Simulation summary

Compound  Symmetry  Functional  Result
SbSiTe3  R-3  r2SCAN+rVV10  unit-cell volume (hexagonal axes) 972.3 Å³; number of formula units Z 6; volume per atom 32.41 Å³
orthorhombic Na<sub>2</sub>MnI<sub>4</sub>  Pbam, #55  r2SCAN+U+rVV10  unit-cell volume 470.4 Å³; number of formula units Z 2
beta-Sn  I41/amd  GFN1-xTB (tight binding)  unit-cell volume 89.06 Å³; number of atoms in the cell 4
rhombohedral CsSr<sub>2</sub>IO<sub>6</sub>  R3, #146  r2SCAN meta-GGA  unit-cell volume (hexagonal axes, Z = 3) 540.6 Å³
orthorhombic Mg<sub>2</sub>VCr<sub>2</sub>O<sub>8</sub>  Cmce, #64  PBE+U  unit-cell volume 582.9 Å³; number of formula units Z 4; volume per atom 11.21 Å³
Y6Fe9Al5  I4/mcm  r2SCAN meta-GGA  unit-cell volume (80 atoms) 1514 Å³; volume per atom 18.93 Å³
monoclinic In<sub>4</sub>Se<sub>3</sub>S  Cm, #8  MACE-MPA-0+D3(BJ) (machine-learned potential)  unit-cell volume 941.1 Å³; number of formula units Z 4
CeNiP  P63/mmc  r2SCAN meta-GGA  unit-cell volume (12 atoms) 215.6 Å³; volume per atom 17.97 Å³
K2PtBr6  P4/mnc  rSCAN  unit-cell volume 552.7 Å³; number of formula units Z 2
monoclinic Cr<sub>4</sub>Si<sub>3</sub>  P2, #3  r2SCAN meta-GGA  unit-cell volume 951.7 Å³; number of atoms in the cell 77
orthorhombic tantala (Ta<sub>2</sub>O<sub>5</sub>)  Cmmm, #65  r2SCAN meta-GGA  unit-cell volume 193.0 Å³; number of atoms in the cell 14
hexagonal dysprosium(III) hydroxide (Dy(OH)<sub>3</sub>)  P6<sub>3</sub>/m, #176  r2SCAN meta-GGA  unit-cell volume (14 atoms) 174.7 Å³
theta-tantalum mononitride  -  DFT-LDA  unit-cell volume 20.79 Å³; number of formula units Z 1
tetragonal TiWRu<sub>2</sub>  P4/mmm, #123  DFT (PBE)  unit-cell volume 59.40 Å³; number of formula units Z 1
trigonal zinc titanium nitride (ZnTiN<sub>2</sub>)  P3m1, #156  r2SCAN meta-GGA  unit-cell volume (Z = 1) 42.32 Å³; volume per atom 10.58 Å³
triclinic Na<sub>6</sub>Cu<sub>3</sub>Ti<sub>2</sub>GeO<sub>12</sub>  P-1, #2  r2SCAN+U  unit-cell volume 509.8 Å³; number of atoms in the cell 48
tetragonal Zr<sub>12</sub>Sn<sub>2</sub>RuO<sub>28</sub>(PO<sub>4</sub>)  I-42m, #121  r2SCAN meta-GGA  unit-cell volume (96 atoms) 1075 Å³
cubic tantalum metal (Ta)  Pm-3n, #223  DFT (PBEsol)  unit-cell volume (8 atoms) 145.4 Å³; volume per atom 18.17 Å³
orthorhombic Fe<sub>2</sub>PdMn<sub>3</sub>Ni<sub>9</sub>  Imm2, #44  PET-OMat-S (machine-learned potential)  unit-cell volume 352.4 Å³; number of atoms in the cell 30
cubic IrInSn  F-43m, #216  r2SCAN meta-GGA  unit-cell volume 255.5 Å³; number of formula units Z 4; volume per atom 21.29 Å³
KAlSiO4  P31c  r2SCAN+rVV10  unit-cell volume 198.5 Å³; number of atoms in the cell 14
rhombohedral ordered In<sub>0.75</sub>Al<sub>0.25</sub>As  R3m, #160  DFT (PBEsol)  unit-cell volume (hexagonal axes) 644.0 Å³; number of atoms in the cell 24
trigonal Zr<sub>4</sub>S<sub>6</sub>SeTe  P3m1, #156  r2SCAN+rVV10  unit-cell volume 289.9 Å³; number of formula units Z 1
orthorhombic RbKAuP  Ama2, #40  DFT (PBEsol)  unit-cell volume 461.2 Å³; number of atoms in the cell 16; volume per atom 28.82 Å³
orthorhombic antimony arsenide (SbAs)  Imm2, #44  rev-vdW-DF2  unit-cell volume (4 atoms) 104.1 Å³
LiAg2PSe4  I-4  r2SCAN meta-GGA  unit-cell volume 386.3 Å³; number of atoms in the cell 16
orthorhombic AgAl  Cmmm, #65  DFT (PBEsol)  unit-cell volume 65.67 Å³; number of atoms in the cell 4; volume per atom 16.42 Å³
orthorhombic ScTc<sub>4</sub>Ge<sub>2</sub>  Pnnm, #58  DFT (PBEsol)  unit-cell volume (Z = 2) 217.3 Å³
cubic Pr<sub>3</sub>Al<sub>3</sub>V<sub>2</sub>O<sub>12</sub>  Ia-3d, #230  r2SCAN meta-GGA  unit-cell volume 1954 Å³; number of formula units Z 8
CsInF3  Fm-3m  r2SCAN+rVV10  unit-cell volume (Z = 8) 808.0 Å³
orthorhombic ZnTaPt<sub>2</sub>  Pmm2, #25  PET-OMAD-S (machine-learned potential)  unit-cell volume 60.95 Å³; number of atoms in the cell 4
trigonal SrCa<sub>2</sub>As<sub>2</sub>  P-3m1, #164  SevenNet-0 (machine-learned potential)  unit-cell volume 154.6 Å³; number of formula units Z 1